## Tl₂SiCl₆ (space group Fm3̄m, #225)
N12 results
unit-cell volume (Z = 4): 936.6 Å³

## AsS₂ (space group Pa3̄, #205)
LDA results
cell volume V: 221.2 Å³
number of atoms in the cell: 12

## Al₂Ga₂NAs₃ (space group Pmm2, #25)
PET-OMat-S (machine-learned potential) results
conventional cell volume: 158.4 Å³
number of atoms in the cell: 8

## TiNbRu₄Al₂ (space group R3̄m, #166)
SevenNet-l3i5 (machine-learned potential) results
volume of the unit cell (hexagonal axes): 349.6 Å³
number of atoms in the cell: 24

## Sc₈Ge₃BiTe₄ (space group R3̄m, #166)
r²SCAN results
unit-cell volume (hexagonal axes): 1159 Å³
number of atoms in the cell: 48

## Sr₆Te₄SSe (space group C2/m, #12)
r2SCAN+D3(BJ)-ATM results
cell volume V: 822.4 Å³
number of atoms in the cell: 24
volume per atom: 34.27 Å³

## wurtzite ZnS (space group P63mc)
LDA results
unit cell volume (4 atoms): 74.32 Å³
volume per atom: 18.58 Å³

## alpha-MgH2 (space group P42/mnm)
PBE+D3(BJ) results
volume of the unit cell: 59.13 Å³
number of atoms in the cell: 6

## Ca₅Si₂Sb (space group I4/mcm, #140)
r²SCAN results
volume of the conventional unit cell (Z = 4): 890.6 Å³

## RbUO3 (space group Pm-3m)
r2SCAN+U results
volume of the unit cell: 81.55 Å³
number of formula units Z: 1

## Pb₂MgZnSe₄ (space group Pm, #6)
r²SCAN results
cell volume V: 247.3 Å³
number of formula units Z: 1

## Sr2MnTeO6 (space group P21/c)
HSE06 results
unit-cell volume: 259.8 Å³
number of formula units Z: 2

## Ga₄SeS₃Te₂ (space group Cm, #8)
PET-MAD-S 1.6 (machine-learned potential) results
unit cell volume (20 atoms): 533.2 Å³

## Au₆Sn₅ (space group C2/c, #15)
PBEsol results
unit-cell volume (44 atoms): 971.3 Å³

## Na2RaSiO4 (space group P21)
r²SCAN results
unit cell volume (16 atoms): 243.7 Å³

## MnFeAgGe (space group F4̄3m, #216)
PET-OMat-S (machine-learned potential) results
unit-cell volume (Z = 4): 231.7 Å³

## SiGe (space group P6̄m2, #187)
LDA results
conventional cell volume: 164.9 Å³
number of atoms in the cell: 8

## CuYSe₂ (space group P3m1, #156)
PBEsol results
unit-cell volume: 101.5 Å³
number of formula units Z: 1

## Ba₃PbTi₂Nb₂O₁₂ (space group I4mm, #107)
MACE-MPA-0 (machine-learned potential) results
conventional cell volume (Z = 2): 550.0 Å³

## Hg(SeH)I (space group R3m, #160)
r2SCAN+rVV10 results
unit cell volume (hexagonal axes, 12 atoms): 338.8 Å³

## MoV₄ (space group P1̄, #2)
HSE06 results
volume of the conventional unit cell (Z = 1): 67.47 Å³

## RhSi₂₉N₄₀ (space group Pm, #6)
r²SCAN results
volume of the unit cell (70 atoms): 734.3 Å³
volume per atom: 10.49 Å³

## Li₂HgSiSeTe₃ (space group P1, #1)
PBEsol results
cell volume V (16 atoms): 457.9 Å³
volume per atom: 28.62 Å³

## Li₂Ni₂(SO₄)₃ (space group Pbcn, #60)
r2SCAN+U results
volume of the conventional unit cell (76 atoms): 894.5 Å³

## TiVW2 (space group P4/mmm)
SevenNet-l3i5 (machine-learned potential) results
unit cell volume: 61.97 Å³
number of atoms in the cell: 4
volume per atom: 15.49 Å³

## Mg₂TiO₄ (space group P4₁22, #91)
r2SCAN+rVV10 results
cell volume (Z = 4): 297.9 Å³
volume per atom: 10.64 Å³

## MgZnS₂ (space group Pna2₁, #33)
HSE06 results
conventional cell volume (16 atoms): 341.3 Å³
volume per atom: 21.33 Å³

## Ca₂LaC₂ (space group R3̄m, #166)
r2SCAN+D3(BJ) results
volume of the conventional unit cell (hexagonal axes, 15 atoms): 359.8 Å³

## Mg₂CdO₃ (space group P3̄m1, #164)
r²SCAN results
cell volume: 63.00 Å³
number of formula units Z: 1

## SrAg4Cd (space group Cmmm)
r²SCAN results
conventional cell volume: 267.0 Å³
number of formula units Z: 2

## IrNiGe₂ (space group Pmn2₁, #31)
MACE-MPA-0 (machine-learned potential) results
unit cell volume: 119.4 Å³
number of atoms in the cell: 8

## Na4SeO5 (space group P-1)
r²SCAN results
volume of the conventional unit cell: 483.2 Å³
number of formula units Z: 4